[DFT-r2SCAN] VMo₂O₆ (vanadium molybdenum oxide) (P4₂/mnm, No. 136): mean combined spin moment of each V atom and the polarization it induces = 4.98 Bohr magnetons
[DFT-r2SCAN] NiAuZn (P21/m): density of states at the Fermi energy including spin-orbit interaction = 0.43 per eV per atom